Computed values

Q: What does r2SCAN give for HgBeSe2 in I-42d?
A: The E_form is -0.57 eV atom⁻¹.

Q: What does LDA give for Rh3Sn in Pm-3m, No. 221 (remark: doubtful: it includes the strain energy of another functional's geometry)?
A: The E_form is -0.22 eV atom⁻¹.

Task: estimate the HSE06+D3 result for Be2PoTe in I-42d, No. 122.
Answer: E_form -0.28 eV atom⁻¹

Task: estimate the r2SCAN result for NiAs-type MgPo.
Answer: E_form -0.72 eV atom⁻¹

Task: estimate the PBEsol result for CaMg2S3 in P-3m1, No. 164.
Answer: E_form -1.72 eV atom⁻¹

Q: What does r2SCAN give for Sn3(PO4)2 in C2/c, No. 15?
A: The E_form is -1.97 eV atom⁻¹.

Q: What does WC give for Cs2V2TeSSe4 in P1, No. 1 (remark: doubtful: it includes the strain energy of another functional's geometry)?
A: The E_form is -0.81 eV atom⁻¹.

Task: estimate the r²SCAN+rVV10 result for BaSeF in C2/m, No. 12.
Answer: E_form -2.95 eV atom⁻¹

Task: estimate the PBEsol result for Pd2Cu2Sn in C2/m, No. 12.
Answer: E_form -0.27 eV atom⁻¹

Q: What does r²SCAN+rVV10 give for H2Si6CO11 in Cm, No. 8?
A: The E_form is -2.53 eV atom⁻¹.

Q: What does r²SCAN+rVV10 give for KLiPaSe3 in Cmcm?
A: The E_form is -1.61 eV atom⁻¹.

Task: estimate the r²SCAN+U+rVV10 result for AgCuCl4 in C2/c, No. 15.
Answer: E_form -0.61 eV atom⁻¹

Task: estimate the MACE-MPA-0 (machine-learned potential) result for InSbO3 in R3m.
Answer: E_form -1.54 eV atom⁻¹

Q: What does r2SCAN give for Ti13O22 in P-1?
A: The E_form is -3.24 eV atom⁻¹.

Task: estimate the r2SCAN result for GdIn in P4/mmm, No. 123.
Answer: E_form -0.61 eV atom⁻¹

Q: What does RPA@r²SCAN give for ScGa2 in P6/mmm, No. 191 (remark: doubtful: it includes the strain energy of another functional's geometry)?
A: The E_form is -0.57 eV atom⁻¹.